DFT results

Q: What does r2SCAN give for PtAuZn2 (Cmmm)?
A: The volume of the conventional unit cell (Z = 2) is 118.7 Å³.

Q: What does SevenNet-l3i5 (machine-learned potential) give for CHfNNb (P21/m)?
A: The volume of the conventional unit cell is 93.66 Å³ and the number of formula units Z is 2.

Task: estimate the r2SCAN result for AlIn2 (P21/c).
Answer: cell volume V 1678 Å³, number of formula units Z 24 and volume per atom 23.31 Å³

Task: estimate the r2SCAN result for Ni3PdSi4 (P21/m).
Answer: unit-cell volume 202.4 Å³ and number of atoms in the cell 16